Na$_2$CeMnCl$_8$ (#10) by r2SCAN with spin–orbit coupling → orbital moment μ$_L$ of Ce with magnetisation parallel to [3 0 $\bar{2}$] -0.095 μB
CuAgAuZn$_3$ (#11) by DFT (r2SCAN) → imaginary part of the interband dielectric function at 3 eV 8.1, imaginary part of the interband dielectric function at 5 eV 3.9
amorphous Al-O-N (42.9 at.% O and 14.3 at.% N, balance Al), substitutional carbon impurity at the aluminum site, arithmetic mean over sites by hybrid DFT (HSE06) (remark: this method missed its lab check in oxides; a learned potential made the glass; only 3 of 6 sites gave a value) → vertical transition level (-1 → 0) relative to the valence band maximum 0.00 eV, unrelaxed charge transition level, energy below E$_{CBM}$, -1 → 0 in the -1 geometry 4.44 eV
NbV2 (P63/mmc) by DFT (r2SCAN) → zz component of the Nb electric-field-gradient tensor in its principal axis system 3.08 ×10²¹ V/m², Nb-site field-gradient asymmetry parameter 0.00, modulus of the niobium nuclear quadrupole coupling e²Qq/h 23.8 MHz, highest NQR transition frequency for Nb 3.97 MHz
Au$_3$Sn$_2$Ge$_2$ (#12) by DFT (r2SCAN) → second-order elastic constant C$_{44}$ 35.3 GPa, second-order elastic constant C$_{55}$ 9.4 GPa, second-order elastic constant C$_{66}$ 9.5 GPa, second-order elastic constant C$_{15}$ 9.2 GPa, second-order elastic constant C$_{25}$ -3.3 GPa, second-order elastic constant C$_{35}$ -3.2 GPa
Sn$_2$BiAs (#166) by r2SCAN+rVV10 → imaginary part of the interband dielectric function at 3 eV 5.7, imaginary part of the interband dielectric function at 5 eV 2.4
C$_{16}$H$_{13}$BrN$_2$O$_3$ (#9) by r2SCAN+rVV10 → average partial charge on carbon by Bader partitioning 0.18 e, average partial charge on hydrogen by Bader partitioning 0.20 e, average partial charge on oxygen by Bader partitioning -1.21 e, average partial charge on nitrogen by Bader partitioning -0.84 e, average partial charge on bromine by Bader partitioning -0.09 e
Ag$_4$PtSe$_3$ (#14) by r2SCAN+rVV10 → mass density 9.13 g/cm^3, signed distance to the hull of all other phases (positive above) 55 meV atom⁻¹, cohesive energy E$_c$ 3.52 eV atom⁻¹